DFT results

[r2SCAN meta-GGA] (001) Cu1 O14 S2 Te2 Y2 surface (P1̄), outermost layer Y, subsurface O, from the bulk band edges: surface electron affinity = 4.9 eV